Computed values

* Sn4TeSe2S in P2/m, electrons: r²SCAN + SOC (remark: The undoped crystal's own electrons and holes change the coefficient by 10 μV/K or more up to 10²⁰ per cm³ at 300 K, up to 10²⁰ at 600 K and up to 10²⁰ at 900 K, and the second set's often at heavier doping and lower temperature too. Those values, of which some even have their sign reversed, hang on the overlap, and on giving electrons and holes the same relaxation time. r2SCAN can close a real gap. HSE06 gives these bands no gap) S at carrier concentration 1e+18 cm⁻³ and T = 900 K 7 μV K⁻¹, S at carrier concentration 1e+19 cm⁻³ and T = 900 K -1 μV K⁻¹, S at carrier concentration 1e+20 cm⁻³ and T = 900 K -57 μV K⁻¹, S at carrier concentration 1e+21 cm⁻³ and T = 900 K -86 μV K⁻¹
* Al4 Ge2 Ir1 Y2 in I4/mmm, #139: r²SCAN small-sphere absorption in water over the 400–700 nm range 12 μm²/μm³, small-sphere absorption in water over the 700–1350 nm range 5.8 μm²/μm³
* Mg2 Se1 Te1 in P4/mmm, #123: PET-MAD-S 1.6+D3(BJ) (machine-learned potential) G_VRH 39.04 GPa, polycrystalline Young's modulus (Hill) 95.38 GPa, relative energy E_rel (reference: P3m1 structure) 41.87 meV/atom, νH 0.221, aggregate compressional wave velocity VP 4.865 km s⁻¹, aggregate shear-wave velocity VS 2.910 km s⁻¹
* Al1 C2 Hf1 in P4/mmm, #123: HISS theoretical band gap 0.00 eV
* sodium chromium pyrophosphate in P2₁/c, #14: r²SCAN+U compression modulus 88 GPa
* AlSiO3(OH) in P21/c, (10-2) surface, ending in O over O and SiH: r²SCAN surface formation energy 1.22 J/m²
* Mg1 Se1 Te1 Zn1 in R3m, #160, V_Zn: HSE06 charge-state transition level (-/2-) referenced to the VBM 0.94 eV, charge-state transition level (-/2-) under the CBM 1.60 eV
* B1 barium oxide, biaxially strained by +1.2% in the (001) plane: DSH theoretical minimum direct band gap 4.622 eV; vs measured: unstrained BaO (NaCl type, Fm-3m): smallest direct gap = 3.98 eV (single crystal, 2 K, direct gap at X point)
* Cu1 In3 Sc8 in P6₃mc, #186: r²SCAN C11 131 GPa, C12 57.2 GPa, C13 37.7 GPa, C33 124 GPa, C44 45.9 GPa
* Cu3 Sc2 Zn1 in P3̄m1, #164: PET-OMat-S (machine-learned potential) (remark: without LO-TO splitting) highest optical phonon frequency at Γ 245 cm⁻¹
* Ga1 La1 Rh2 Si1 in I4mm, #107: r²SCAN C11 222 GPa, C12 103 GPa, C13 79.1 GPa, C33 157 GPa, C44 75.2 GPa, C66 95.7 GPa
* Sm2CoScO6 in P21/c, Zr on Sc's site, in the growth that favours it most: r²SCAN with HSE06 band edges (remark: further charges may be stable) defect formation energy ΔHD,q (q = +1, EF = EV) -1.90 eV
* Ba1 Cu1 Te3 Y1 in Cmcm, #63, (011)-oriented surface, terminated by Cu over Te, from the bulk band edges: r²SCAN+rVV10 surface EA 4.27 eV
* Au2 Cu1 F8 in P2₁/c, #14: r²SCAN Cu magnetic moment 0.77 μB
* scandium(III) telluride in C2/m, #12, (131)-oriented surface, terminated by Sc₂Te₃ over Sc₂Te₃: r²SCAN+rVV10 outward shift δz of outer Sc atoms with respect to mid-slab -0.19 angstrom
* AlO(OH) in Cmc21: r²SCAN and r²SCAN+rVV10 highest polar LO phonon frequency 3410 cm⁻¹
* Sr2DySbO6 in P21/c: r²SCAN εs 16.8; vs measured: Sr2DySbO6 (tetragonal): static permittivity = 11.1 (at 1 MHz)
* Mg2 Rh2 Zn3 in C2/m, #12: r²SCAN partial DOS of Rh 4d states at EF per eV and Rh atom 0.31, partial DOS of Zn 3d states at EF per eV and Zn atom 0.007
* Al5 C3 N1 in P6₃mc, #186, carbon 1s core state: HSE06 EB referred to the valence-band maximum (VBM) 280.87 eV
* Au1 I7 Pb2 in P1̄, #2: r²SCAN+rVV10 average volume per atom 38.4 A^3/atom
* Sr2GaTaO6 in Fm-3m, P substituting for O, 1 in 18: r²SCAN+rVV10 (remark: doubtful: the cell's symmetry or starting geometry may have kept it from a lower structure) substitution energy E_sub 7.87 eV
* scandium trialuminide (100) (Pm3̄m)/zinc sulfide (110) (F4̄3m): r²SCAN+rVV10 minimum interfacial distance 2.47 angstrom, dipole-induced potential shift at the interface -0.576 eV
* C₃H₉Cl₃GaOP in Cc, #9: r²SCAN+rVV10 average electron effective mass 0.78 m_0
* Cs2TiO2S in Cmcm: r²SCAN shifted to the HSE06 gap refractive index extrapolated to infinite wavelength 2.00, ion-clamped dielectric constant 4.01, n at 589 nm 2.07, long-wavelength Δn 0.113, optical birefringence at 589 nm 0.150, Abbe number 21